{"compound": "NaCu2HfCl8", "space_group": "P-1, No. 2", "method": "r²SCAN+U+rVV10", "electrons per atom (filled shells, Cu 3d)": 9.6, "band centre from the valence band top (filled shells, Cu 3d) [eV]": -2.70, "electrons per atom (filled shells, Hf 5d)": 2.4, "electrons per atom (filled shells, Cl 3p)": 5.5, "band centre from the valence band top (filled shells, Cl 3p) [eV]": -3.01}
{"compound": "silver nitrite", "space_group": "Imm2, No. 44", "system": "electron carriers", "method": "HSE06+SOC", "Seebeck coefficient at 300 K (doping 1e+18 per cm³) [μV/K]": -648, "Seebeck coefficient at 300 K (doping 1e+19 per cm³) [μV/K]": -451, "Seebeck coefficient at 300 K (doping 1e+20 per cm³) [μV/K]": -258, "Seebeck coefficient at 300 K (doping 1e+21 per cm³) [μV/K]": -95}
{"compound": "magnesium selenide", "space_group": "R3m, No. 160", "system": "uniaxial [1-100] strain of +1.6%", "method": "GGA-PBEsol", "lowest optical phonon at the zone centre (negative if imaginary) [cm⁻¹]": 47.39, "mean lattice thermal conductivity at 300 K [W/(m K)]": 13.48, "lattice thermal conductivity across the c axis at 300 K [W/(m K)]": 13.94, "lattice thermal conductivity along the c axis at 300 K [W/(m K)]": 12.55, "mean lattice thermal conductivity at 300 K with a single isotope of each element [W/(m K)]": 14.36}
{"compound": "C16H10O2S", "space_group": "P-1, No. 2", "method": "r²SCAN+rVV10", "field gradient Vzz (S) [×10²¹ V/m²]": 18.6, "field gradient's asymmetry (S)": 0.97, "quadrupole coupling size (S) [MHz]": 31.3, "highest NQR line (S) [MHz]": 18.0}
{"compound": "Sn2OF5", "space_group": "C2/m, No. 12", "system": "electron carriers", "method": "HSE06+SOC", "Seebeck coefficient at 600 K (doping 1e+18 per cm³) [μV/K]": -492, "Seebeck coefficient at 600 K (doping 1e+19 per cm³) [μV/K]": -297, "Seebeck coefficient at 600 K (doping 1e+20 per cm³) [μV/K]": -124}
{"compound": "NaRaTaSe4", "space_group": "P21/m, No. 11", "method": "r²SCAN+rVV10", "mean Bader charge (Na) [e]": 0.88, "mean Bader charge (Ra) [e]": 1.53, "mean Bader charge (Ta) [e]": 1.81, "mean Bader charge (Se) [e]": -1.06}
{"compound": "Ba2In3Ga4Sn", "space_group": "P-4m2, No. 115", "system": "neutral In-on-Ga antisite defect (site 3 of 3), relative to the pure elements, supercell of 30 atoms", "method": "r²SCAN+D3(BJ)-ATM+SOC", "remark": "doubtful: it includes the strain energy of another functional's geometry", "defect formation energy [eV]": 0.00}
{"compound": "Co3NiN", "space_group": "Pm-3m, No. 221", "method": "r²SCAN", "mean Bader basin volume (Co) [Å³]": 10.2, "mean Bader basin volume (Ni) [Å³]": 12.5, "mean Bader basin volume (N) [Å³]": 7.7}
{"compound": "Rb2PbNb2O7", "space_group": "Imm2, No. 44", "method": "r²SCAN", "nearest neighbours (Nb–O) [Å]": 1.83, "nearest neighbours (Pb–O) [Å]": 2.48, "nearest neighbours (Rb–O) [Å]": 2.85}
{"compound": "MgZrS3", "space_group": "P21/m, No. 11", "method": "r²SCAN", "r2SCAN gap without the coupling [eV]": 1.42}
{"compound": "I4/mmm Ba2ZnN2(001) on Pnnm FeAs2(101)", "method": "r²SCAN+rVV10 with HSE06 band edges", "valence offset (film less substrate) [eV]": -0.72, "conduction offset (film less substrate) [eV]": -0.86}
{"compound": "molybdenite (molybdenum disulfide)", "space_group": "P63/mmc, No. 194", "system": "p-type carriers", "method": "HSE06+SOC", "highest power factor over relaxation time (300 K) [×10¹⁰ W/(m K² s)]": 3.5, "highest power factor over relaxation time (600 K) [×10¹⁰ W/(m K² s)]": 10, "highest power factor over relaxation time (900 K) [×10¹⁰ W/(m K² s)]": 20}
{"compound": "Y2NiIr", "space_group": "Fm-3m", "system": "(111) surface, no spin", "method": "r²SCAN", "surface energy [J/m2]": 1.31}
{"compound": "Zn4Si3GeO12", "space_group": "P-1, No. 2", "system": "at a pressure of 7.5 GPa", "method": "GGA-PBEsol", "calculated smallest direct gap [eV]": 3.503}
{"compound": "C2ClNO", "space_group": "P-1", "system": "at 1.5 GPa", "method": "HSE06+D3(BJ)", "lowest optical phonon at the zone centre (negative if imaginary) [cm⁻¹]": 72.14}
{"compound": "CsZnScTe3", "space_group": "Cmcm, No. 63", "method": "r²SCAN+rVV10", "electron mass (along a) [m_e]": 0.32, "electron mass (along c) [m_e]": 1.9, "electron mass (along b) [m_e]": 16}
{"compound": "MnFe3Sn2F12", "space_group": "C2, No. 5", "method": "PBEsol+DMFT", "largest lasting moment of a d shell in the paramagnet [μB]": 4.911, "largest instantaneous moment of a d shell [μB]": 4.919}
{"compound": "Mg3PN", "space_group": "Pm-3m", "method": "HSE", "calculated least direct gap [eV]": 2.50}
{"compound": "C8H18O4S4", "space_group": "C2/c, No. 15", "method": "r²SCAN+rVV10", "electrons per atom (filled shells, S 3p)": 2.9, "band centre from the valence band top (filled shells, S 3p) [eV]": -3.55}
{"compound": "Ga2NbO5", "space_group": "P-1, No. 2", "method": "r²SCAN", "calculated band gap [eV]": 0.59}
{"compound": "RbZn(HSeO3)2Br", "space_group": "P2/c, No. 13", "method": "r²SCAN", "rms displacement at 298 K (Rb, a) [Å]": 0.135, "rms displacement at 298 K (Rb, b) [Å]": 0.140, "rms displacement at 298 K (Rb, c) [Å]": 0.163, "rms displacement at 298 K (Zn, a) [Å]": 0.120, "rms displacement at 298 K (Zn, b) [Å]": 0.143, "rms displacement at 298 K (Zn, c) [Å]": 0.098}
{"compound": "SrRh2O4", "space_group": "Pnma", "method": "r²SCAN", "shear modulus [GPa]": 87.0, "Young's modulus [GPa]": 227, "Poisson ratio": 0.30, "density [g/cm³]": 7.38, "hydrostatic bulk modulus [GPa]": 190, "universal anisotropy index": 0.24}
{"compound": "FrGeCl3", "space_group": "R3m, No. 160", "method": "r²SCAN+rVV10", "electron density of states mass [m_e]": 1.1, "effective density of conduction states at 300 K [per cm³]": 3.1e+19, "distance to the next conduction band [eV]": 0.00, "hole mass [m_e]": 0.28, "hole density of states mass [m_e]": 0.27, "effective density of valence states at 300 K [per cm³]": 3.5e+18}
{"compound": "TiW", "space_group": "P21/m, No. 11", "method": "r²SCAN", "remark": "without LO-TO splitting", "top optical phonon [cm-1]": 266}